{"compound": "Sc2SnTe5", "space_group": "Cm, #8", "method": "PET-MAD, harmonic, at constant volume, on a structure that the potential relaxed and DFT didn't", "MLIP harmonic CV(298 K) [J/(mol K)]": 193.6}
{"compound": "Au2SnO4", "space_group": "Amm2, #38", "method": "PET-MAD, harmonic, at constant volume, on a structure that the potential relaxed and DFT didn't", "MLIP harmonic CV(298 K) [J/(mol K)]": 135.8}
{"compound": "Ir4Ge3", "space_group": "P2_1/m, #11", "method": "PET-MAD, harmonic, at constant volume, on a structure that the potential relaxed and DFT didn't", "MLIP harmonic CV(298 K) [J/(mol K)]": 166.6}
{"compound": "Rh2OS2", "space_group": "Pbcn, #60", "method": "PET-MAD, harmonic, at constant volume, on a structure that the potential relaxed and DFT didn't", "MLIP harmonic CV(298 K) [J/(mol K)]": 103.0}
{"compound": "CdBeAuInTe4", "space_group": "I-4, #82", "method": "a learned potential, harmonic, at constant volume, on a structure that the potential relaxed and DFT didn't", "MLIP harmonic CV(298 K) [J/(mol K)]": 187.2}
{"compound": "In2HfO5", "space_group": "Cmcm", "method": "PET-MAD, harmonic, at constant volume, on a structure that the potential relaxed and DFT didn't", "MLIP harmonic CV(298 K) [J/(mol K)]": 156.8}
{"compound": "Cu2Se3", "space_group": "P2/m, #10", "method": "PET-MAD, harmonic, at constant volume, on a structure that the potential relaxed and DFT didn't", "MLIP harmonic CV(298 K) [J/(mol K)]": 119.0}
{"compound": "Y7ZnIn8Te16", "space_group": "R-3m, #166", "system": "element: Zn", "method": "a learned potential, harmonic, at constant volume, without any electrons' part, on a structure that the potential relaxed and DFT didn't", "MLIP harmonic CV(298 K) [J/(mol K)]": 784}